Within r2SCAN+rVV10, Ir1 O5 Ta1 (P2_1/c) is found to have a volume of the unit cell (56 atoms) of 634.5 Å³.

CuHg2GaSeS3 (P1) was studied in vdW-DF-cx, where its volume of the unit cell equals 184.4 Å³ and its number of formula units Z equals 1.

B1 Hf8 N3 O4 (R-3m) was studied in GGA-PBEsol, where its volume of the unit cell (hexagonal axes, 48 atoms) equals 560.3 Å³ and its volume per atom equals 11.67 Å³.

Within r²SCAN, Co2O(SO4) (C2/m) is found to have a volume of the unit cell (32 atoms) of 356.5 Å³.

Within r2SCAN+rVV10, As2 Ba1 Zn1 (I4/mmm) is found to have a volume of the unit cell of 392.6 Å³ and a number of atoms in the cell of 16.

Ba2 O1 Sr1 Tl1 (P4/mmm) was studied in r²SCAN, where its volume of the unit cell (5 atoms) equals 157.7 Å³.

W3Ta3Al2 (Pmm2) was studied in r²SCAN, where its volume of the unit cell (8 atoms) equals 130.2 Å³.

Rb2Li3Mn3O8 (C222) was studied in r2SCAN+U, where its volume of the unit cell (32 atoms) equals 581.4 Å³.

Within r²SCAN, Ga1 Mg2 N4 P1 (Pmn2_1) is found to have a volume of the unit cell of 175.5 Å³ and a number of atoms in the cell of 16.

O7 S3 (P1) was studied in r²SCAN, where its volume of the unit cell (10 atoms) equals 171.1 Å³ and its volume per atom equals 17.11 Å³.

Within rVV10, In2Se2S (Cm) is found to have a volume of the unit cell of 545.1 Å³ and a number of atoms in the cell of 20.

Ge1 S4 Tl2 (C2/m) was studied in r²SCAN, where its volume of the unit cell equals 329.4 Å³, its number of formula units Z equals 2 and its volume per atom equals 23.53 Å³.